Calculations on NbPOCl8 (Pnma) with r²SCAN+rVV10 yield an effective mass of electrons of 31.00 mₑ. With HSE06 hybrid DFT, we obtain for HfCu2SSe2 (C2/m) (-1.2% uniaxial strain parallel to [010]) a theoretical minimum vertical band gap of 1.597 eV, an elastic strain energy of 1.204 meV atom⁻¹ and an applied uniaxial stress (σ > 0 for tension) of -1.591 GPa. Calculations on FeCrTa2 (Fm-3m) (+3% (001) biaxial strain, out-of-plane dimension fixed) with HSE06 hybrid DFT yield a lowest ω_opt(Γ) (< 0 if imaginary) of 147.7 cm⁻¹. Calculations on dolomite-type SrSnB2O6 (R-3) with DD-r²SCANH with spin-orbit coupling yield a bandgap difference (lowest direct − fundamental, DD-r2SCANH) of 0.53 eV. Calculations on the interface between Bi(0001) and BeAl2O4(100) with r²SCAN+rVV10 with HSE06 band edges yield an n-SBH of 5.17 eV. Calculations on Cr5GaSe8 (F-43m) with r2SCAN meta-GGA (remark: metallic, and in good metals electrons carry most of the heat) yield a bulk/shear modulus ratio of 2.37, a speed of sound (longitudinal) of 4.71 km s⁻¹, a transverse elastic wave velocity v_t of 2.44 km s⁻¹, an average elastic wave velocity v_m of 2.74 km s⁻¹, a Debye characteristic temperature of 294 K and a minimum lattice thermal conductivity of 0.69 W m⁻¹ K⁻¹. With r2SCAN meta-GGA, we obtain for YbMn2Ge2 (I4/mmm) (remark: not the ground state; 4f moments left out) a magnetization M of 1.5 μB per atom. Calculations on SrO2 (strontium dioxide) (P2/c) with r²SCAN+U+rVV10 yield a mass density of 4.62 g/cm³. Measurements on SrO2 (tetragonal, I4/mmm) find a density of 4.71 g/cm³ (X-ray density).